[r2SCAN+rVV10 shifted to the HSE06 gap] Tl2Pu2HfSe6 in C2/m: theoretical absorption onset relative to the band gap = 0.71 eV, α_direct at λ = 589 nm = 0.15 per μm, ideal solar cell efficiency for a 0.5 μm thick absorber with direct absorption only = 11.3 %
[r2SCAN+rVV10 shifted to the HSE06 gap] Rb2VAs2 in Ibam: theoretical absorption onset relative to the band gap = 0.00 eV, direct absorption edge (α = 10 μm⁻¹) = 0.82 eV, α_direct at λ = 589 nm = 3.1 per μm, ideal solar cell efficiency for a 0.5 μm thick absorber with direct absorption only = 24.0 %
[r2SCAN+rVV10 shifted to the HSE06 gap] Tl3HoEr2Te6 in C2/m (remark: 4f levels left out): theoretical absorption onset relative to the band gap = 1.45 eV, direct absorption edge (α = 10 μm⁻¹) = 2.90 eV, α_direct at λ = 589 nm = 0.045 per μm, ideal solar cell efficiency for a 0.5 μm thick absorber with direct absorption only = 4.7 %
[r2SCAN+rVV10 shifted to the HSE06 gap] Pb3Po2Br2 in C2/m: theoretical absorption onset relative to the band gap = 0.17 eV, direct absorption edge (α = 10 μm⁻¹) = 1.92 eV
[r2SCAN+U+rVV10 shifted to the HSE06 gap] RbAg2CrCl8 in P-1: theoretical absorption onset relative to the band gap = 0.02 eV, direct absorption edge (α = 10 μm⁻¹) = 1.43 eV, ideal solar cell efficiency for a 0.5 μm thick absorber with direct absorption only = 32.5 %
[r2SCAN+rVV10 shifted to the HSE06 gap] KLaS4 in P4/nbm: theoretical absorption onset relative to the band gap = 0.88 eV, direct absorption edge (α = 10 μm⁻¹) = 3.59 eV, α_direct at λ = 589 nm = 0.00 per μm, ideal solar cell efficiency for a 0.5 μm thick absorber with direct absorption only = 3.1 %
[r2SCAN+rVV10 shifted to the HSE06 gap] CsKUS3 in C2/c: theoretical absorption onset relative to the band gap = 0.02 eV, direct absorption edge (α = 10 μm⁻¹) = 4.38 eV, α_direct at λ = 589 nm = 0.00 per μm, ideal solar cell efficiency for a 0.5 μm thick absorber with direct absorption only = 10.5 %
[r2SCAN shifted to the HSE06 gap] BaTaH7 in P2_1: theoretical absorption onset relative to the band gap = 0.54 eV, direct absorption edge (α = 10 μm⁻¹) = 2.91 eV, α_direct at λ = 589 nm = 0.059 per μm, ideal solar cell efficiency for a 0.5 μm thick absorber with direct absorption only = 10.9 %
[r2SCAN shifted to the HSE06 gap] Ca3CeNp2N6 in C2/m: theoretical absorption onset relative to the band gap = 0.01 eV, direct absorption edge (α = 10 μm⁻¹) = 1.51 eV, α_direct at λ = 589 nm = 24 per μm, ideal solar cell efficiency for a 0.5 μm thick absorber with direct absorption only = 33.4 %
[r2SCAN+U shifted to the HSE06 gap] Fe7O8 in P-1: theoretical absorption onset relative to the band gap = 0.11 eV, direct absorption edge (α = 10 μm⁻¹) = 1.83 eV, α_direct at λ = 589 nm = 3.9 per μm, ideal solar cell efficiency for a 0.5 μm thick absorber with direct absorption only = 28.8 %
[r2SCAN+rVV10 shifted to the HSE06 gap] ZnSb2 in P43212: theoretical absorption onset relative to the band gap = 0.17 eV, direct absorption edge (α = 10 μm⁻¹) = 1.91 eV, α_direct at λ = 589 nm = 16 per μm, ideal solar cell efficiency for a 0.5 μm thick absorber with direct absorption only = 28.1 %
[r2SCAN+U shifted to the HSE06 gap] ZnTiW(PO4)3 in R3c: theoretical absorption onset relative to the band gap = 0.06 eV, direct absorption edge (α = 10 μm⁻¹) = 1.25 eV, α_direct at λ = 589 nm = 0.0089 per μm, ideal solar cell efficiency for a 0.5 μm thick absorber with direct absorption only = 8.4 %
[r2SCAN+rVV10 shifted to the HSE06 gap] Na3TlPa2Te6 in C2/m: theoretical absorption onset relative to the band gap = 0.53 eV, direct absorption edge (α = 10 μm⁻¹) = 2.73 eV, α_direct at λ = 589 nm = 2.5 per μm, ideal solar cell efficiency for a 0.5 μm thick absorber with direct absorption only = 18.3 %
[r2SCAN shifted to the HSE06 gap] Rb3CoRh2Se6 in C2/m: theoretical absorption onset relative to the band gap = 0.10 eV, direct absorption edge (α = 10 μm⁻¹) = 2.13 eV, α_direct at λ = 589 nm = 8.3 per μm, ideal solar cell efficiency for a 0.5 μm thick absorber with direct absorption only = 23.7 %
[r2SCAN+rVV10 shifted to the HSE06 gap] KHg2PdBr8 in P-1: theoretical absorption onset relative to the band gap = 0.09 eV, direct absorption edge (α = 10 μm⁻¹) = 1.63 eV, α_direct at λ = 589 nm = 3.1 per μm, ideal solar cell efficiency for a 0.5 μm thick absorber with direct absorption only = 27.9 %